Computed values

Ag2GeSbSe4 (space group Pmn2_1, orthorhombic) by r2SCAN+rVV10 → plasma frequency 3.60 eV, root mean square (RMS) electron velocity on the Fermi surface 5.10 ×10⁵ m/s, ρ0λ product 20.3 ×10⁻¹⁶ Ω m², min. plasma freq. 3.35 eV, ħω_p (max) 4.06 eV, electrical resistivity times electron mean free path (ρ·λ) for transport along the best axis 17.4 ×10⁻¹⁶ Ω m²
AgGa3Y2 (space group P3m1, trigonal) by DFT (r2SCAN) → plasma frequency 2.52 eV, root mean square (RMS) electron velocity on the Fermi surface 5.05 ×10⁵ m/s, ρ0λ product 41.0 ×10⁻¹⁶ Ω m², min. plasma freq. 1.49 eV, ħω_p (max) 2.90 eV, electrical resistivity times electron mean free path (ρ·λ) for transport along the best axis 32.1 ×10⁻¹⁶ Ω m²
Ni3PtRh3 (space group R-3, rhombohedral) by DFT (r2SCAN) → plasma frequency 4.07 eV, root mean square (RMS) electron velocity on the Fermi surface 2.67 ×10⁵ m/s, ρ0λ product 8.96 ×10⁻¹⁶ Ω m², min. plasma freq. 3.88 eV, ħω_p (max) 4.42 eV, electrical resistivity times electron mean free path (ρ·λ) for transport along the best axis 7.93 ×10⁻¹⁶ Ω m²
As2HfNbTe2 (space group Imm2, orthorhombic) by DFT (r2SCAN) → plasma frequency 3.65 eV, root mean square (RMS) electron velocity on the Fermi surface 5.30 ×10⁵ m/s, ρ0λ product 23.0 ×10⁻¹⁶ Ω m², min. plasma freq. 2.27 eV, ħω_p (max) 5.26 eV, electrical resistivity times electron mean free path (ρ·λ) for transport along the best axis 13.8 ×10⁻¹⁶ Ω m²